Simulation summary

Task: estimate the GGA-PBEsol result for Fe4Pt3Ni (space group C2/m).
Answer: cell volume 204.6 Å³ and number of formula units Z 2

Task: estimate the r²SCAN result for the gallium iridium oxide GaIrO4 (space group Cmmm).
Answer: cell volume V 124.6 Å³ and number of atoms in the cell 12

Task: estimate the r²SCAN result for In3P2As (space group Cm).
Answer: volume of the conventional unit cell (Z = 4) 639.4 Å³ and volume per atom 26.64 Å³

Q: What does r²SCAN give for AlB2-type TiB2 (space group P6/mmm)?
A: The cell volume is 25.53 Å³ and the number of atoms in the cell is 3.

Q: What does PET-OMat-S+D3(BJ) (machine-learned potential) give for magnesium arsenide (space group Pn-3m)?
A: The volume of the conventional unit cell is 229.9 Å³, the number of formula units Z is 2 and the volume per atom is 22.99 Å³.

Q: What does r²SCAN give for the niobium carbide Nb8C (space group P-3m1)?
A: The conventional cell volume (9 atoms) is 152.9 Å³ and the volume per atom is 16.99 Å³.

Q: What does r²SCAN give for the cesium silver fluoride Cs2AgF4 (space group Cmce)?
A: The unit cell volume (Z = 4) is 595.3 Å³ and the volume per atom is 21.26 Å³.

Q: What does rVV10 give for Al2Te2ClBr (space group Cm)?
A: The cell volume is 385.2 Å³ and the number of formula units Z is 2.

Task: estimate the EAM (force field) result for dhcp aluminum (space group P6_3/mmc).
Answer: cell volume (4 atoms) 67.42 Å³

Task: estimate the r²SCAN result for the Ti-V compound TiV5 (space group C2/m).
Answer: conventional cell volume (12 atoms) 173.0 Å³ and volume per atom 14.42 Å³

Q: What does GFN1-xTB (tight binding) give for In4NP3 (space group P3m1)?
A: The unit-cell volume (8 atoms) is 195.4 Å³.

Task: estimate the PET-MAD-S 1.6 (machine-learned potential) result for Ag3BiS2Se2 (space group P1).
Answer: cell volume (Z = 1) 213.4 Å³ and volume per atom 26.67 Å³

Q: What does r²SCAN give for Li2CuBr3 (space group Imm2)?
A: The cell volume V (Z = 2) is 289.1 Å³.

Q: What does r²SCAN give for NiCuSn6 (space group R-3)?
A: The unit cell volume (hexagonal axes) is 551.1 Å³, the number of formula units Z is 3 and the volume per atom is 22.96 Å³.

Q: What does SevenNet-0 (machine-learned potential) give for the bismuth ruthenium oxide BiRuO3 (space group R3c) (remark: doubtful: it relaxed to a cell whose proportions differ from the given one's by over 8%)?
A: The conventional cell volume (hexagonal axes, 30 atoms) is 392.5 Å³ and the volume per atom is 13.08 Å³.

Task: estimate the TM result for Y6Si3Te2S (space group C2/m).
Answer: conventional cell volume 602.1 Å³ and number of formula units Z 2